First-principles data

* CsMn2PSe (I4mm): r2SCAN+rVV10 density 4.65 g/cm³, energy above competing phases 2 meV/atom, cohesive energy 3.74 eV/atom
* NiBeB (nickel beryllium boride) (Pnma), without spin polarization: r2SCAN density 5.67 g/cm³, cohesive energy 4.92 eV/atom, states at Fermi level 0.334 per eV per atom
* barium hexafluorotitanate (R-3m): r2SCAN+rVV10 density 4.43 g/cm³, energy above competing phases -99 meV/atom, cohesive energy 5.57 eV/atom
* Ba3Ge15Si8 (R3c): r2SCAN density 4.77 g/cm³, energy above competing phases 115 meV/atom, cohesive energy 4.01 eV/atom, states at Fermi level 0.58 per eV per atom